Simulation summary

Sr2Ca4In3N3 (#63); r2SCAN+rVV10; conventional cell volume: 1114 Å³; number of atoms in the cell: 48
YScIn2N4 (Pmm2); DFT-LDA; conventional cell volume (Z = 1): 98.05 Å³
CaPb3Cu4As4F4 (I4mm); DFT (PBEsol); conventional cell volume (Z = 2): 554.5 Å³
ordered In0.5Ga0.5P0.5As0.5 (#156); r2SCAN meta-GGA; conventional cell volume: 291.2 Å³; number of atoms in the cell: 12; volume per atom: 24.26 Å³